With r2SCAN+rVV10, we obtain for CsLaS2 (R-3m) a hole mass (in the ab plane) of 1.4 m_e and a hole mass (along c) of 2.1 m_e. Calculations on Ag₂F₃ (C2/c) with r2SCAN yield a hole mass (at 15° from c) of 2.4 m_e, a hole mass (along b) of 2.4 m_e and a hole mass (at 15° from the normal to the bc plane) of 11 m_e. With r2SCAN+U, we obtain for Na₂ZnU₂(C₂O₄)₆·4H₂O (P1̄) a hole mass (along a) of 6.1 m_e. With r2SCAN+U+rVV10, we obtain for Rb2CrCl3F (Immm) a hole mass (along b) of 0.72 m_e. Calculations on AsI₃ (P3̄1m) with r2SCAN+rVV10 yield a hole mass (in the ab plane) of 1.2 m_e and a hole mass (along c) of 1.9 m_e. Calculations on SrTl₂SiO₄ (Pmn2₁) with r2SCAN+rVV10 yield a hole mass (along a) of 0.49 m_e, a hole mass (along c) of 0.58 m_e and a hole mass (along b) of 2.0 m_e. Calculations on KFe(SO5)(SO4) (P21/m) with r2SCAN+U yield a hole mass (along b) of 3.2 m_e. With r2SCAN+rVV10, we obtain for C₁₈H₂₂N₄O₈ (P1̄) a hole mass (at 16° from the normal to the ab plane) of 2.9 m_e and a hole mass (at 15° from b) of 20 m_e. Calculations on ErTaO4 (P2/c) with r2SCAN yield a hole mass (at 36° from c) of 1.3 m_e, a hole mass (along b) of 3.2 m_e and a hole mass (at 36° from the normal to the bc plane) of 4.2 m_e. With r2SCAN, we obtain for K4Rh3IrS8 (R-3m) a hole mass (in the ab plane) of 1.2 m_e and a hole mass (along c) of 2.0 m_e. Calculations on CdH2SBr2 (Cmc21) with r2SCAN+rVV10 yield a hole mass (along a) of 1.6 m_e, a hole mass (along c) of 3.2 m_e and a hole mass (along b) of 8.6 m_e. Calculations on inverse spinel Mn₂NiO₄ (Imma) with r2SCAN+U yield a hole mass (along a) of 2.6 m_e, a hole mass (along b) of 2.7 m_e and a hole mass (along c) of 8.3 m_e. Calculations on C-type Lu₂Si₂O₇ with r2SCAN yield a hole mass (at 35° from a) of 2.2 m_e, a hole mass (at 35° from the normal to the ab plane) of 5.0 m_e and a hole mass (along b) of 6.1 m_e. With r2SCAN+rVV10, we obtain for SrPbS2 (P4/mmm) a hole mass (in the ab plane) of 0.17 m_e and a hole mass (along c) of 0.20 m_e. Calculations on Rb₄HCl₂F (P2/m) with r2SCAN+rVV10 yield a hole mass (along b) of 3.4 m_e and a hole mass (at 5° from [10−1]) of 16 m_e. With r2SCAN+rVV10, we obtain for Ba2PtUS6 (I4/m) a hole mass (in the ab plane) of 15 m_e and a hole mass (along c) of 0.49 m_e.